Calculated properties

When SrCoTeO5 (C2/c) is calculated with r2SCAN+U, the effective mass of electrons at an angle of 9° to [10−1] is 0.47 m₀, the me* along b is 0.50 m₀ and the effective mass of electrons at an angle of 3° to [101] is 0.52 m₀.

We ran r2SCAN+rVV10 with HSE06 band edges on InGaAs2 (I-42d) and found that its depth of the n-type pinning level below EC is -0.78 eV.